Simulation summary

[optPBE-vdW] ZnO2 (Pa-3): unit cell volume (12 atoms) = 122.3 Å³
[revPBE+D3] Cs3Sb2Br9 (P-3m1): unit cell volume (14 atoms) = 538.0 Å³, volume per atom = 38.43 Å³
[DFT-r2SCAN] Cd2ZnTeO6 (R3): unit cell volume (hexagonal axes) = 353.4 Å³, number of formula units Z = 3
[DFT-r2SCAN] Al7N5P2 (R3m): unit cell volume (hexagonal axes) = 534.5 Å³, number of formula units Z = 3